At the optB86b-vdW level, Pd2HfGa (space group Fm-3m) shows a net magnetization of 0.00 Bohr magnetons per atom.